| Crystal | Space group | Theory | Result |
|---|---|---|---|
| Ta2CAl | R-3m | PBEsol | unit-cell volume (hexagonal axes) 173.4 Å³; number of atoms in the cell 12 |
| orthorhombic Mg2Ag3In | Cmmm | PET-OMat-S (machine-learned potential) | unit cell volume (24 atoms) 458.1 Å³ |